Computed values

Ba₂Ag₂CSe (P6̄m2) by PET-OMAD-S (machine-learned potential) => unit cell volume 145.7 Å³, number of atoms in the cell 6
Pd₈AuZn₂ (C2/m) by r²SCAN => unit cell volume (22 atoms) 326.7 Å³
Ca2Zn3 (Immm) by r²SCAN => unit cell volume (Z = 2) 223.8 Å³
chalcostibite CuSbS₂ (Pnma) by BEEF-vdW => unit cell volume (16 atoms) 352.6 Å³